{"formula": "MoNb2Ge", "sg": "Ama2, #40", "xc": "DFT (r2SCAN)", "magnetic moment [μB per formula unit]": 0.00}
{"formula": "AgI2", "sg": "C2/m", "xc": "r²SCAN+rVV10", "magnetic moment [μB per formula unit]": 0.00}
{"formula": "lithium niobate (LiNbO3)", "sg": "R-3, #148", "xc": "hybrid DFT (HSE06)", "magnetic moment [μB per formula unit]": 0.00}
{"formula": "IrRbO3", "sg": "Cmcm, #63", "xc": "DFT (r2SCAN)", "magnetic moment [μB per formula unit]": 0.00}
{"formula": "Ni4PdPtMn2", "sg": "Pmm2, #25", "xc": "DFT (PBEsol)", "remark": "another spin order may be lower", "magnetic moment [μB per formula unit]": 9.43}
{"formula": "Ruddlesden-Popper Nb2SrRb2O7", "xc": "DFT (r2SCAN)", "magnetic moment [μB per formula unit]": 0.00}
{"formula": "KTl2ScF6", "sg": "Fm-3m", "xc": "DFT (r2SCAN)", "magnetic moment [μB per formula unit]": 0.00}
{"formula": "Sc4K3Te8", "sg": "C2/m, #12", "xc": "r²SCAN+rVV10", "magnetic moment [μB per formula unit]": 0.00}
{"formula": "BeY2O4", "sg": "Pnma, #62", "xc": "DFT (r2SCAN)", "magnetic moment [μB per formula unit]": 0.00}
{"formula": "Co3Rh", "sg": "P21/m, #11", "xc": "DFT-LDA", "remark": "another spin order may be lower", "magnetic moment [μB per formula unit]": 4.68}
{"formula": "orthorhombic CaVO3", "sg": "Pnma", "xc": "DFT (r2SCAN)", "remark": "the magnetic order is undecided", "magnetic moment [μB per formula unit]": 1.0}
{"formula": "Pt2RhMn", "sg": "P4/mmm, #123", "xc": "DFT (r2SCAN)", "magnetic moment [μB per formula unit]": 0.00}
{"formula": "Ba16Mn16O41", "sg": "C2/m", "xc": "r²SCAN+U", "remark": "the magnetic order is undecided", "magnetic moment [μB per formula unit]": 62.00}
{"formula": "Cu9Rb2S6", "sg": "P-3m1, #164", "xc": "DFT (r2SCAN)", "magnetic moment [μB per formula unit]": 0.00}
{"formula": "Cu2SiS3", "sg": "Imm2, #44", "xc": "DFT (r2SCAN)", "magnetic moment [μB per formula unit]": 0.00}
{"formula": "Sm16MoZn7Sb32", "sg": "I-42m", "xc": "r²SCAN+rVV10", "remark": "4f moments left out; the magnetic order is undecided", "magnetic moment [μB per formula unit]": 0.90}
{"formula": "rock-salt vanadium monoxide", "xc": "DFT-LDA", "remark": "in its own antiferromagnetic order", "magnetic moment [μB per formula unit]": 0.00}
{"formula": "MgLaBaAsO6", "sg": "P42/mmc, #131", "xc": "DFT (r2SCAN)", "magnetic moment [μB per formula unit]": 0.00}
{"formula": "Sr2TeS", "sg": "R-3m, #166", "xc": "r²SCAN+rVV10", "magnetic moment [μB per formula unit]": 0.00}
{"formula": "UAsSe4", "sg": "P2/m", "xc": "r²SCAN+rVV10", "magnetic moment [μB per formula unit]": 0.00}
{"formula": "Sc6K2Se9", "sg": "P-31m, #162", "xc": "DFT (r2SCAN)", "magnetic moment [μB per formula unit]": 0.00}
{"formula": "Ba2Sb7I", "sg": "P213", "xc": "DFT (r2SCAN)", "magnetic moment [μB per formula unit]": 0.00}
{"formula": "hexagonal SnFe3", "xc": "HISS", "magnetic moment [μB per formula unit]": 8.82}
{"formula": "SnCoRhTi", "sg": "F-43m, #216", "xc": "GAM", "remark": "not the ground state", "magnetic moment [μB per formula unit]": 1.97}
{"formula": "Pa2SrO6", "sg": "Cmmm, #65", "xc": "DFT (r2SCAN)", "magnetic moment [μB per formula unit]": 0.00}
{"formula": "Pb4Ca2BaS7", "sg": "C2/m, #12", "xc": "r²SCAN+rVV10", "magnetic moment [μB per formula unit]": 0.00}
{"formula": "Ni3PtFe", "sg": "I4mm, #107", "xc": "MS2", "remark": "another spin order may be lower", "magnetic moment [μB per formula unit]": 5.47}
{"formula": "Pd2Pt2Co", "sg": "I4/mmm, #139", "xc": "DFT (r2SCAN)", "magnetic moment [μB per formula unit]": 3.28}
{"formula": "Os3W", "sg": "P-6m2, #187", "xc": "DFT (r2SCAN)", "magnetic moment [μB per formula unit]": 0.00}
{"formula": "Al5Ge3", "sg": "Cmcm", "xc": "DFT (r2SCAN)", "magnetic moment [μB per formula unit]": 0.00}
{"formula": "RhCo4Fe4", "sg": "P4/mbm, #127", "xc": "DFT (r2SCAN)", "magnetic moment [μB per formula unit]": 20.63}
{"formula": "strontium metasilicate (SrSiO3)", "sg": "Pm-3m, #221", "xc": "hybrid DFT (HSE06)", "magnetic moment [μB per formula unit]": 0.00}